Simulation summary

* Ga1 N1 Zr2 in R3m, rhombohedral: vdW-DF3-opt2 volume of the conventional unit cell (hexagonal axes) 191.8 Å³, number of formula units Z 3
* Al4 Ge1 Pt1 in P4/mmm, tetragonal: r2SCAN+rVV10 volume of the conventional unit cell (Z = 1) 105.9 Å³, volume per atom 17.65 Å³
* Ga1 Na1 S2 in I4̄2d, tetragonal: PET-OMAD-S (machine-learned potential) volume of the conventional unit cell 361.0 Å³, number of formula units Z 4
* Co4 La3 Lu1 Sn2 in Amm2, orthorhombic: PBEsol volume of the conventional unit cell (20 atoms) 404.6 Å³
* antimony monophosphide in C2, monoclinic: r2SCAN+rVV10 volume of the conventional unit cell (Z = 4) 217.2 Å³
* purple plague (AuAl2) in Fm-3m: WC volume of the conventional unit cell 219.4 Å³, number of atoms in the cell 12
* Ge2 Sm1 Zn2 in I4/mmm, tetragonal: PBE volume of the conventional unit cell 194.3 Å³, number of atoms in the cell 10
* Cu1 Hf1 Pb1 in Pnma, orthorhombic: r2SCAN volume of the conventional unit cell (Z = 4) 232.2 Å³, volume per atom 19.35 Å³